First-principles data

formula; symmetry; system; theory; remark; result
PtHfSi; F-43m; +1.5% biaxial strain in (111), no Poisson relaxation; PBEsol; -; "strain energy E_s 9.189 meV atom⁻¹; average in-plane stress (tensile positive) 5.659 GPa"
ZnTe; F-43m; +3% biaxial strain in the (001) plane, other dimensions held; PET-OMAD-S (machine-learned potential); -; "strain energy E_s 15.62 meV atom⁻¹; average in-plane stress (tensile positive) 2.794 GPa"
AlB2-type NbB2; P6/mmm; -1% uniaxial strain along [0001]; MACE-MPA-0 (machine-learned potential); -; "strain energy E_s 0.713 meV atom⁻¹; uniaxial stress σ (positive in tension) -2.381 GPa"
ScInN2; P4/mmm; -3% biaxial strain in the (001) plane; r2SCAN; -; "strain energy E_s 29.04 meV atom⁻¹; average in-plane stress (tensile positive) -13.52 GPa"
platinum monosulfide; P42/mmc; uniaxially strained by +1% along [001]; GFN1-xTB (tight binding); doubtful: it relaxed to a cell whose proportions differ from the given one's by over 8%; "strain energy E_s 0.520 meV atom⁻¹; uniaxial stress σ (positive in tension) 0.859 GPa"
wurtzite gallium(III) nitride; P63mc; ε_biax = +0.75% in the (0001) plane; PET-OMAD-S (machine-learned potential); -; "strain energy E_s 1.654 meV atom⁻¹; average in-plane stress (tensile positive) 3.043 GPa"
zinc-blende gallium(III) antimonide; -; under uniaxial strain of +2.25% in the [111] direction, other dimensions fixed; r2SCAN; -; "strain energy E_s 4.581 meV atom⁻¹; uniaxial stress σ (positive in tension) 2.370 GPa"
In3AsSb2; Imm2; uniaxially strained by -1.5% along [100]; MACE-MPA-0 (machine-learned potential); -; "strain energy E_s 1.235 meV atom⁻¹; uniaxial stress σ (positive in tension) -0.783 GPa"
ZnHg3Te4; P-4m2; +2.4% biaxial strain in (001), no Poisson relaxation; LDA; -; "strain energy E_s 11.03 meV atom⁻¹; average in-plane stress (tensile positive) 2.222 GPa"
beta-molybdenum diboride; R-3m; ε_biax = +0.5% in the (0001) plane; PET-OMat-S (machine-learned potential); -; "strain energy E_s 0.883 meV atom⁻¹; average in-plane stress (tensile positive) 3.047 GPa"
dolomite CaMgC2O6; R-3; -3% biaxial strain in the (0001) plane, other dimensions held; PBEsol; -; "strain energy E_s 19.07 meV atom⁻¹; average in-plane stress (tensile positive) -9.657 GPa"
Ga2PAs; P3m1; +4.5% biaxial strain in (0001), no Poisson relaxation; r2SCAN; -; "strain energy E_s 48.28 meV atom⁻¹; average in-plane stress (tensile positive) 7.329 GPa"
GaBAs2; P-4m2; ε_biax = -2% in the (001) plane; PBE; -; "strain energy E_s 8.262 meV atom⁻¹; average in-plane stress (tensile positive) -3.677 GPa"
otavite (cadmium(II) carbonate); -; under uniaxial strain of +1.5% in the [0001] direction, other dimensions fixed; optB88-vdW; -; "strain energy E_s 0.783 meV atom⁻¹; uniaxial stress σ (positive in tension) 1.438 GPa"
BeZnSeTe; P3m1; +1.5% biaxial strain in the (0001) plane; LDA; -; "strain energy E_s 3.934 meV atom⁻¹; average in-plane stress (tensile positive) 2.120 GPa"
wurtzite AlN; P63mc; +0.5% biaxial strain in the (0001) plane; PET-MAD-S 1.6 (machine-learned potential); -; "strain energy E_s 0.711 meV atom⁻¹; average in-plane stress (tensile positive) 2.169 GPa"
MgZnO2; P3m1; +1.5% biaxial strain in the (0001) plane, other dimensions held; MACE-MPA-0 (machine-learned potential); -; "strain energy E_s 4.916 meV atom⁻¹; average in-plane stress (tensile positive) 4.099 GPa"
Ti2ZrHf2N5; I4/mmm; ε_biax = -0.75% in the (001) plane; PET-OMat-S (machine-learned potential); -; "strain energy E_s 2.274 meV atom⁻¹; average in-plane stress (tensile positive) -4.479 GPa"
AlGa3In3Sb7; R3m; under uniaxial strain of -3% in the [0001] direction, other dimensions fixed; CHGNet 0.3.0 (machine-learned potential); -; "strain energy E_s 4.991 meV atom⁻¹; uniaxial stress σ (positive in tension) -1.653 GPa"
cristobalite-type boron orthophosphate; I-4; +1.5% biaxial strain in (001), no Poisson relaxation; r2SCAN; -; "strain energy E_s 0.963 meV atom⁻¹; average in-plane stress (tensile positive) 1.687 GPa"
GaYN2; P3m1; ε_biax = -2% in the (0001) plane; SevenNet-l3i5 (machine-learned potential); -; "strain energy E_s 5.731 meV atom⁻¹; average in-plane stress (tensile positive) -3.138 GPa"
α-germanium monotelluride; R3m; -3% biaxial strain in (0001), no Poisson relaxation; PBEsol; -; "strain energy E_s 20.25 meV atom⁻¹; average in-plane stress (tensile positive) -4.338 GPa"
zinc-blende cadmium(II) telluride; -; ε_biax = -1.5% in the (110) plane; PET-OMAD-S (machine-learned potential); -; "strain energy E_s 3.060 meV atom⁻¹; average in-plane stress (tensile positive) -0.963 GPa"
zinc-blende gallium(III) arsenide; -; +4.5% biaxial strain in (001), no Poisson relaxation; Tersoff (force field); -; "strain energy E_s 43.89 meV atom⁻¹; average in-plane stress (tensile positive) 6.250 GPa"
YAlN2; P3m1; -3% biaxial strain in the (0001) plane; MACE-MPA-0+D3(BJ) (machine-learned potential); -; "strain energy E_s 20.65 meV atom⁻¹; average in-plane stress (tensile positive) -8.629 GPa"
Hf2Ge; I4/mcm; -2.4% biaxial strain in the (001) plane; BLYP; -; "strain energy E_s 19.12 meV atom⁻¹; average in-plane stress (tensile positive) -6.159 GPa"
graphite (carbon); P63/mmc; ε_biax = +0.5% in the (0001) plane; GFN1-xTB (tight binding); -; "strain energy E_s 1.975 meV atom⁻¹; average in-plane stress (tensile positive) 7.323 GPa"
TiSiC2; R3m; ε_biax = +0.75% in the (0001) plane; MACE-MPA-0 (machine-learned potential); -; "strain energy E_s 1.533 meV atom⁻¹; average in-plane stress (tensile positive) 2.745 GPa"
Pt; Fm-3m; +3% biaxial strain in the (001) plane, other dimensions held; SevenNet-l3i5 (machine-learned potential); -; "strain energy E_s 41.32 meV atom⁻¹; average in-plane stress (tensile positive) 12.86 GPa"
CuAu-ordered GaAlAs2; P-4m2; +2.4% biaxial strain in the (110) plane; PBEsol; -; "strain energy E_s 8.495 meV atom⁻¹; average in-plane stress (tensile positive) 2.428 GPa"
6H-carborundum; P63mc; uniaxially strained by +3% along [0001]; Tersoff (force field); -; "strain energy E_s 15.11 meV atom⁻¹; uniaxial stress σ (positive in tension) 15.70 GPa"
AuScGe; P63mc; ε_biax = -4.5% in the (0001) plane; r2SCAN; -; "strain energy E_s 70.00 meV atom⁻¹; average in-plane stress (tensile positive) -13.66 GPa"